First-principles data

Calculations on substitutional As on the S site in In6S7 in P21/m, monoclinic (site 2e at 0.24 0.25 0.23, in the growth that favours it most) with r2SCAN with HSE06 band edges yield an E_form (EF at midgap) of 0.51 eV. Calculations on the Ag self-interstitial in CdAg2O4 in I41/a, tetragonal (in equilibrium with the phases into which the crystal would decompose) with r2SCAN with HSE06 band edges (remark: further charges may be stable) yield an E_form (EF at midgap) of 2.12 eV. With r2SCAN+rVV10 with HSE06 band edges, we obtain for N vacancy in CuC2N3 in Cmcm (site 4c at 0 0.28 0.25, in equilibrium with the phases into which the crystal would decompose) an E_form (EF at midgap) of 2.22 eV. With r2SCAN with HSE06 band edges, we obtain for substitutional Tm on the Y site in YOF in P21/c, monoclinic (in the growth that favours it most) (remark: further charges may be stable) an E_form (EF at midgap) of 0.12 eV. With r2SCAN+rVV10 with HSE06 band edges, we obtain for a Se vacancy in As2SeS2 in P21/c, monoclinic (in the growth that favours it most) (remark: further charges may be stable) an E_form (EF at midgap) of 1.51 eV. Calculations on substitutional F on the O site in TiLa2O5 in Pnma, orthorhombic (site 4c at 0.49 0.25 0.1, in the growth that favours it most) with r2SCAN with HSE06 band edges (remark: further charges may be stable) yield an E_form (EF at midgap) of -1.09 eV. With r2SCAN with HSE06 band edges, we obtain for a H interstitial defect in AgDy3GeS7 in P63, hexagonal (in the growth that favours it most) an E_form (EF at midgap) of 1.75 eV. Calculations on substitutional Sr on the Ag site in CuAg2AsO4 in P1, triclinic (site 1a at 0.17 0.75 0.53, in the growth that favours it most) with r2SCAN with HSE06 band edges yield an E_form (EF at midgap) of 1.86 eV. Calculations on a H interstitial defect in SnInCo3S2 in R-3m, rhombohedral (in the growth that favours it most) with r2SCAN with HSE06 band edges yield an E_form (EF at midgap) of 1.06 eV. With r2SCAN with HSE06 band edges, we obtain for substitutional Sb on the Sn site in chalcopyrite SnMgP2 (in the growth that favours it most) an E_form (EF at midgap) of 1.01 eV. With r2SCAN+rVV10 with HSE06 band edges, we obtain for S vacancy in C14H12Ag2N8S2 in Aea2 (in equilibrium with the phases into which the crystal would decompose) an E_form (EF at midgap) of 0.81 eV. Calculations on a Se vacancy in InBa2SbSe5 in Cmc21, orthorhombic (site 4a at 0 0.28 0.03, in the growth that favours it most) with r2SCAN+rVV10 with HSE06 band edges (remark: further charges may be stable; By its imaginary polar vibration the perfect crystal would distort at 0 K, and these numbers are for the undistorted form) yield an E_form (EF at midgap) of 1.15 eV.